{"compound": "SnZnS2", "space_group": "P-4m2, tetragonal", "method": "GGA-PBEsol", "volume of the conventional unit cell [Å³]": 100.1, "number of atoms in the cell": 4, "volume per atom [Å³]": 25.02}
{"compound": "Sc3As2Se", "space_group": "C2/c, monoclinic", "method": "GGA-PBEsol", "volume of the conventional unit cell (Z = 4) [Å³]": 475.7}